First-principles data

r2SCAN+rVV10 with HSE06 band edges gives C on As's site in Sr3Si2As4 [C2/c] (site 8f at 0.25 0.2 0.28) (remark: further charges may be stable) an E(0/-1) - E_VBM of 0.43 eV and an E_CBM - E(0/-1) of 1.06 eV.
r2SCAN+rVV10 predicts that Tb7PtI12 [R-3] (remark: 4f levels left out) has a ΔE_hull of 6 meV per atom, a crystal density of 6.44 g/cm3, a total magnetization excluding 4f moments of 0.00 μB per formula unit and a DFT+SOC formation energy of -1.495 eV/atom.